Computed values

Q: What does HSE06@PBE give for tetragonal SnF4 (I4/mmm)?
A: The calculated lowest direct band-gap energy E_dir is 5.559 eV.

Experiment gives InP (F-43m) a band gap of 1.34 eV (zincblende, 298 K, direct).
Q: What does HSE06 give for zinc-blende InP (F-43m)?
A: The calculated lowest direct band-gap energy E_dir is 1.490 eV.